monoclinic RhMg11Ca (C2/m, No. 12) by r2SCAN -> imaginary part of the interband dielectric function at 3 eV 6.6, imaginary part of the interband dielectric function at 5 eV 1.9
SrTiO3 (100) with an orthorhombic CaSnO3 (010) overlayer by HSE06 (remark: this method missed its lab check) -> valence band step from SrTiO3 to CaSnO3 -0.59 eV, conduction band step from SrTiO3 to CaSnO3 0.30 eV
Sb16Te3 (R-3m) by r2SCAN+rVV10 -> E_form -0.03 eV atom⁻¹
monoclinic ZrLi2S3 (C2/m, No. 12) by HSE06 -> calculated energy band gap 2.28 eV
zinc-blende boron monoarsenide, interstitial phosphorus (P_i) diffusion, singly positive by RPA+ on HSE06's orbitals (remark: this method missed its lab check) -> migration energy for three-dimensional diffusion 1.21 eV
hexagonal Bi2Ba4O9 (P63/mmc, No. 194) by r2SCAN -> crystallographic density Dx 6.52 g cm⁻³, E_hull (compound itself excluded from the hull) 48 meV atom⁻¹, atomisation energy per atom 4.66 eV atom⁻¹
SrCu6Ga6 (Immm) by r2SCAN -> hyperbolic spectral bandwidth Δ(ħω) 0.00 eV, mean imaginary part of the interband dielectric function from 800 to 2500 nm 50
hexagonal Al3IrPa2 (P63/mmc, No. 194) by r2SCAN -> E_form -0.64 eV atom⁻¹
Al9Tl3N2 (P-3m1) by HSE06 (remark: without LO-TO splitting) -> maximum zone-center phonon frequency (no LO-TO splitting) 848 cm-1
orthorhombic Ru2CdP (Cmcm, No. 63) by r2SCAN -> average DOS within approximately ±0.2 eV of the Fermi level 0.681 states/eV per atom
In2(TeO3)3 (Pnma) by r2SCAN -> shear modulus μ 33.0 GPa, elastic modulus (E) 84.2 GPa, Poisson's ratio ν 0.28, crystallographic density Dx 6.13 g cm⁻³, incompressibility K 61.6 GPa, universal anisotropy index A^U 0.52
monoclinic Ta3Te2Se4 (Cm, No. 8) by r2SCAN (remark: doubtful: it includes the strain energy of another functional's geometry) -> mixing enthalpy with respect to C2/m TaTe2 and C2/m TaSe2 6.067 meV atom⁻¹